Calculations on GdSc₂₃Te₁₂Se₂₄ in #25 with r²SCAN+rVV10 yield a cell volume of 1608 Å³, a number of formula units Z of 1 and a volume per atom of 26.80 Å³.

With r2SCAN, we obtain for HfNbN₂ in #2 a cell volume (Z = 2) of 89.86 Å³.

With LDA, we obtain for PbFCl-type LaSF a volume of the conventional unit cell (6 atoms) of 108.9 Å³.

With r2SCAN, we obtain for Pt₃Rh in #194 a cell volume V (Z = 2) of 120.0 Å³.

With r²SCAN+D4, we obtain for ThTe2I2 in C2/m a volume of the unit cell of 819.6 Å³ and a number of atoms in the cell of 20.

Calculations on C₁₈H₁₀Br₂N₂O₄ in #14 with vdW-DF-cx yield a unit cell volume (72 atoms) of 799.4 Å³.

Calculations on Ga₇As₆Sb in #160 with PBEsol yield a unit cell volume (hexagonal axes, 42 atoms) of 986.5 Å³.

Calculations on InGaAsBi in #160 with PET-OMAD-S (machine-learned potential) yield a unit-cell volume (hexagonal axes) of 358.1 Å³ and a number of formula units Z of 3.

Calculations on SrTaP₂O₈ in #12 with PET-OMat-S (machine-learned potential) yield a volume of the unit cell (Z = 2) of 339.1 Å³.

With r2SCAN, we obtain for Y₁₀Si₁₇ in #44 a unit cell volume of 1073 Å³, a number of atoms in the cell of 54 and a volume per atom of 19.87 Å³.

Calculations on Pb₂CdSeS₂ in #15 with PBEsol (remark: doubtful: it relaxed to a cell whose proportions differ from the given one's by over 8%) yield a cell volume V of 591.4 Å³, a number of atoms in the cell of 24 and a volume per atom of 24.64 Å³.

Calculations on NaMgF3 in Pnma with r2SCAN yield a unit cell volume (Z = 4) of 222.2 Å³.

With r2SCAN, we obtain for monoclinic Li₂ZrO₃ a conventional cell volume of 242.6 Å³, a number of atoms in the cell of 24 and a volume per atom of 10.11 Å³.

Calculations on KAlO2 in Pbca with r2SCAN yield a cell volume (Z = 16) of 912.0 Å³.

Calculations on HfTi2C3 in P-3m1 with PBEsol yield a volume of the unit cell (Z = 1) of 64.12 Å³ and a volume per atom of 10.69 Å³.

With r2SCAN, we obtain for LuPaIr₂ in #59 a cell volume (8 atoms) of 165.8 Å³ and a volume per atom of 20.72 Å³.